tetragonal NiCu$_2$Pt (#123) | PET-OMAD-S (machine-learned potential) | lowest zone-center optical phonon frequency (negative if imaginary): 140.4 cm^-1 | average linear CTE at room temperature: 11.91 ×10⁻⁶ K⁻¹ | thermodynamic Grüneisen parameter γ$_{th}$ at room temperature: 2.123 | heat capacity at room temperature under constant pressure: 96.32 J/(mol K) | 298.15 K entropy: 132.16 J/(mol K)
Ba3Mn2PuO9 (P-3m1) | r2SCAN+U | E_above_hull: 45 meV/atom | N(E$_F$): 0.06 per eV per atom | unrenormalized Sommerfeld coefficient γ$_0$: 2.0 mJ/(mol K²) | density: 7.32 g/cm^3 | formation enthalpy with spin-orbit coupling: -2.833 eV atom⁻¹
In2Se3 (Imm2) | r2SCAN+rVV10 | C$_v$(50 K): 53.5 J/(mol K) | C$_v$(100 K): 90.0 J/(mol K) | C$_v$(200 K): 113.5 J/(mol K) | C$_v$(298 K): 119.5 J/(mol K) | C$_v$(600 K): 123.5 J/(mol K) | C$_v$(1000 K): 124.0 J/(mol K) [observed: In2Se3 (α): heat capacity = 124.1 J/(mol K) (298.15 K, mean of several calorimetric measurements)]
trigonal BaMgHgBi$_2$ (#156) | r2SCAN+rVV10 | E_above_hull: 63 meV/atom | cohesive energy: 2.57 eV atom⁻¹ | N(E$_F$): 0.05 per eV per atom | unrenormalized Sommerfeld coefficient γ$_0$: 0.55 mJ/(mol K²) | density: 7.65 g/cm^3 | formation enthalpy with spin-orbit coupling: -0.595 eV atom⁻¹
tetragonal Co$_{13}$Ir$_3$ (#123) | PBEsol+DMFT | Sommerfeld constant: 678.9 mJ/(mol K²)
orthorhombic ThP$_7$ (#19) | r2SCAN meta-GGA | cohesive energy: 4.16 eV atom⁻¹ | N(E$_F$): 0.11 per eV per atom | unrenormalized Sommerfeld coefficient γ$_0$: 2.16 mJ/(mol K²) | density: 4.90 g/cm^3 | formation enthalpy with spin-orbit coupling: -0.459 eV atom⁻¹
La2Pt4InSn3 (P-4m2) | r2SCAN meta-GGA | E_above_hull: 5 meV/atom | cohesive energy: 5.25 eV atom⁻¹ | N(E$_F$): 0.52 per eV per atom | unrenormalized Sommerfeld coefficient γ$_0$: 12.2 mJ/(mol K²) | density: 11.17 g/cm^3 | formation enthalpy with spin-orbit coupling: -0.947 eV atom⁻¹
amorphous Si$_{0.72}$La$_{0.28}$O$_{0.429}$N$_{0.954}$ | r2SCAN+rVV10 (remark: a learned potential made the glass) | vibrational entropy (300 K): 1.83 k_B per atom | zero-point energy per atom: 94.1 meV/atom
orthorhombic Pd$_3$Zn$_2$Al (#65) | r2SCAN meta-GGA | E_above_hull: 8 meV/atom | cohesive energy: 3.84 eV atom⁻¹ | N(E$_F$): 0.36 per eV per atom | unrenormalized Sommerfeld coefficient γ$_0$: 5.10 mJ/(mol K²) | density: 9.42 g/cm^3
tetragonal Ce$_3$Mn$_2$P$_2$N$_3$ (#139) | r2SCAN meta-GGA | E_above_hull: 53 meV/atom | cohesive energy: 5.28 eV atom⁻¹ | N(E$_F$): 0.42 per eV per atom | unrenormalized Sommerfeld coefficient γ$_0$: 9.9 mJ/(mol K²) | density: 7.05 g/cm^3
Cu3Au-type TiPt$_3$ | r2SCAN meta-GGA | E_above_hull: 0.0 meV/atom | cohesive energy: 6.35 eV atom⁻¹ | N(E$_F$): 0.25 per eV per atom | unrenormalized Sommerfeld coefficient γ$_0$: 2.36 mJ/(mol K²) | density: 17.44 g/cm^3 | formation enthalpy with spin-orbit coupling: -0.898 eV atom⁻¹
trigonal Re$_2$Co$_3$Zn (#164) | PBEsol+DMFT | Sommerfeld constant: 59.442 mJ/(mol K²)
triclinic RhIrSe$_6$ (#2) | r2SCAN meta-GGA | E_above_hull: 67 meV/atom | cohesive energy: 3.77 eV atom⁻¹ | N(E$_F$): 0.015 per eV per atom | unrenormalized Sommerfeld coefficient γ$_0$: 0.24 mJ/(mol K²) | density: 7.73 g/cm^3 | formation enthalpy with spin-orbit coupling: -0.302 eV atom⁻¹
monoclinic Co$_6$Pd$_2$Ni (#12) | PBEsol+DMFT | Sommerfeld constant: 170.64 mJ/(mol K²)
hexagonal ZrAgIn (#194) | r2SCAN meta-GGA | E_above_hull: 50 meV/atom | cohesive energy: 3.89 eV atom⁻¹ | N(E$_F$): 0.75 per eV per atom | unrenormalized Sommerfeld coefficient γ$_0$: 5.31 mJ/(mol K²) | density: 8.50 g/cm^3
orthorhombic ZrMnP (#62) | r2SCAN meta-GGA | constant-pressure heat capacity at room temperature: 68.7 J/(mol K) | heat capacity per unit mass at room temperature: 0.387 J/g·K | electronic specific heat C$_{el}$: 0.6 J/(mol K)
amorphous C83Si17 at 2.499 g/cm³ | r2SCAN+rVV10 (remark: a learned potential made the glass) | vibrational entropy (300 K): 0.912 k_B per atom | zero-point energy per atom: 140 meV/atom
Co2NiAl3 (P4/mmm) | PBEsol+DMFT | Sommerfeld constant: 11.922 mJ/(mol K²)
tetragonal Ta$_2$MnRu (#123) | r2SCAN meta-GGA | E_above_hull: 59 meV/atom | cohesive energy: 6.59 eV atom⁻¹ | N(E$_F$): 0.67 per eV per atom | unrenormalized Sommerfeld coefficient γ$_0$: 6.28 mJ/(mol K²) | density: 14.38 g/cm^3 | formation enthalpy with spin-orbit coupling: -0.241 eV atom⁻¹
monoclinic YCoZn (#12) | r2SCAN meta-GGA | E_above_hull: 86 meV/atom | cohesive energy: 3.65 eV atom⁻¹ | N(E$_F$): 0.57 per eV per atom | unrenormalized Sommerfeld coefficient γ$_0$: 4.05 mJ/(mol K²) | density: 6.55 g/cm^3
SrMnGe2O6 (C2/c) | r2SCAN+U | C$_v$(50 K): 31 J/(mol K) | C$_v$(100 K): 86 J/(mol K) | C$_v$(200 K): 155 J/(mol K) | C$_v$(298 K): 190 J/(mol K) | C$_v$(600 K): 230 J/(mol K) | C$_v$(1000 K): 242 J/(mol K)
amorphous W$_{53}$Y$_{47}$ | r2SCAN meta-GGA (remark: a learned potential made the glass; the alloy has partly unmixed) | vibrational entropy (300 K): 5.02 k_B per atom | zero-point energy per atom: 22.4 meV/atom
TiVSn (I4/mmm) | r2SCAN meta-GGA | E_above_hull: 110 meV/atom | cohesive energy: 4.43 eV atom⁻¹ | N(E$_F$): 0.50 per eV per atom | unrenormalized Sommerfeld coefficient γ$_0$: 3.54 mJ/(mol K²) | density: 6.64 g/cm^3 | formation enthalpy with spin-orbit coupling: -0.227 eV atom⁻¹
orthorhombic Ca$_3$AgP (#62) | r2SCAN+rVV10 | E_above_hull: 71 meV/atom | cohesive energy: 3.40 eV atom⁻¹ | N(E$_F$): 0.54 per eV per atom | unrenormalized Sommerfeld coefficient γ$_0$: 6.35 mJ/(mol K²) | density: 3.14 g/cm^3
orthorhombic PdRhTe$_3$ (#36) | r2SCAN meta-GGA | E_above_hull: 25 meV/atom | cohesive energy: 3.68 eV atom⁻¹ | N(E$_F$): 0.63 per eV per atom | unrenormalized Sommerfeld coefficient γ$_0$: 7.45 mJ/(mol K²) | density: 8.42 g/cm^3 | formation enthalpy with spin-orbit coupling: -0.398 eV atom⁻¹
monoclinic Ag$_3$TcBr$_6$Cl$_2$ (#12) | r2SCAN+rVV10 | E_above_hull: 40 meV/atom | cohesive energy: 2.83 eV atom⁻¹ | N(E$_F$): 0.48 per eV per atom | unrenormalized Sommerfeld coefficient γ$_0$: 13.6 mJ/(mol K²) | density: 5.13 g/cm^3
SrLaPt2Ge4 (Amm2) | r2SCAN meta-GGA | E_above_hull: 4 meV/atom | cohesive energy: 4.97 eV atom⁻¹ | N(E$_F$): 0.38 per eV per atom | unrenormalized Sommerfeld coefficient γ$_0$: 7.12 mJ/(mol K²) | density: 8.78 g/cm^3 | formation enthalpy with spin-orbit coupling: -0.890 eV atom⁻¹
orthorhombic Sc$_6$Ir$_5$Ag (#71) | r2SCAN meta-GGA | E_above_hull: 19 meV/atom | cohesive energy: 6.20 eV atom⁻¹ | N(E$_F$): 0.38 per eV per atom | unrenormalized Sommerfeld coefficient γ$_0$: 10.7 mJ/(mol K²) | density: 10.88 g/cm^3 | formation enthalpy with spin-orbit coupling: -0.962 eV atom⁻¹
hexagonal VC (#187) | PBEsol+DMFT | Sommerfeld constant: 7.314 mJ/(mol K²) [observed: VC (Fm-3m): Sommerfeld coefficient = 3.14 mJ/(mol K²) (nearly stoichiometric, composition closest to 1:1)]
Ta3MoN2 (P3m1) | PBEsol+DMFT | Sommerfeld constant: 7.620 mJ/(mol K²)
Ni$_3$In$_2$Se$_2$ shandite, (11-20) biaxial strain, ε = -2.25% | PBEsol+DMFT | Sommerfeld constant: 10.045 mJ/(mol K²)
monoclinic La$_3$Fe$_2$Al$_3$ (#12) | r2SCAN meta-GGA | E_above_hull: 142 meV/atom | cohesive energy: 4.19 eV atom⁻¹ | N(E$_F$): 0.57 per eV per atom | unrenormalized Sommerfeld coefficient γ$_0$: 10.72 mJ/(mol K²) | density: 5.38 g/cm^3